DFT results

Within BEEF-vdW, Fr2Ga2As2O in C2/m is found to have a volume of 29.5 Å³ per atom. AuCs₂Hg in Amm2 was studied in r²SCAN, where its volume equals 44.6 Å³ per atom. Within r2SCAN+U, K₂O₁₂PuW₃ in R-3m is found to have a volume of 16.2 Å³ per atom. Within r²SCAN, Ge₅Sn in Cm (remark: doubtful: the cell may not be fully relaxed) is found to have a volume of 24.8 Å³ per atom.